Simulation summary

PET-OMAD-S (machine-learned potential) gives Al2GaPAs2 (space group P3m1) a volume of the unit cell (Z = 1) of 131.9 Å³. DFT (r2SCAN) gives Pu2FeBaN4 (space group Cmcm) a volume of the unit cell of 498.9 Å³ and a number of atoms in the cell of 32. hybrid DFT (HSE06) predicts that Ru2B (space group Pnnm) has a volume of the unit cell of 68.76 Å³ and a number of formula units Z of 2. DFT-PBEsol predicts that rock-salt NaBr has a volume of the unit cell of 208.6 Å³ and a number of atoms in the cell of 8. DFT (r2SCAN) gives Na3K2B3 (space group I4/mmm) a volume of the unit cell of 1085 Å³, a number of atoms in the cell of 32 and a volume per atom of 33.92 Å³. GFN1-xTB (tight binding) predicts that Al2GaP3 (space group I-4m2) has a volume of the unit cell of 261.2 Å³ and a number of formula units Z of 2. r²SCAN+D4 gives C2N2S2ClF3 (space group P-1) a volume of the unit cell (20 atoms) of 328.4 Å³ and a volume per atom of 16.42 Å³. DFT (r2SCAN) predicts that Y2MgPdO5 (space group Pc) has a volume of the unit cell of 482.4 Å³ and a number of atoms in the cell of 36.